DFT results

r²SCAN+rVV10 predicts that AuSn₃Te₄ [R3m] has a density of states at the Fermi level with spin-orbit coupling of 0.37 per eV per atom.

r²SCAN gives Pt₃Cu₂In [Cmmm] a density of states at the Fermi level with spin-orbit coupling of 0.32 per eV per atom.